Calculated properties

CuInSeS [Cc], N on S's site, in the growth that favours it most by r²SCAN with HSE06 band edges -> defect formation enthalpy with the Fermi energy at midgap 2.65 eV